Calculated properties

rhombohedral Ca₆P₃N (R3̄, rhombohedral) (temperature: 300 K) was studied in r2SCAN+rVV10, where its lattice thermal conductivity along the a axis equals 3.9 W/(m·K), its b-axis lattice thermal conductivity equals 3.9 W/(m·K) and its c-axis lattice thermal conductivity equals 3.5 W/(m·K).